With r2SCAN, we obtain for Ni7In2GaAs2 (space group C2/m) an unscreened Drude plasma energy of 3.34 eV, a lowest of the three principal unscreened plasma energies of 2.69 eV, a lowest volume plasmon energy Ep of 15.08 eV, a LSPR quality factor −ε′/ε″ (λ = 633 nm) of 0.48, an opaque-surface solar absorptance α_sol of 35 % and a daylight transmission at 10 nm thickness of 24 %. With r2SCAN, we obtain for Ca₅Si₂N₆ (space group C2/m, #12) a √⟨u_a²⟩ of N at 298 K of 0.080 Å, a r.m.s. amplitude of vibration of nitrogen parallel to the b axis at 298 K of 0.092 Å and a root-mean-square displacement of nitrogen along the c axis at 298 K of 0.078 Å.